Computed values

formula & symmetry & functional & result \\
\hline
(NH4)2Cd3(SO4)3(OH)2·2H2O & Cmc2_1, orthorhombic & r2SCAN+rVV10 & computed smallest direct band-gap energy E_g,dir 4.19 eV \\
CsAt2F & P4/mmm & r2SCAN+rVV10 & computed smallest direct band-gap energy E_g,dir 1.08 eV; computed fundamental gap including spin–orbit effects 0.45 eV; computed smallest direct gap including spin–orbit coupling (SOC) 0.45 eV \\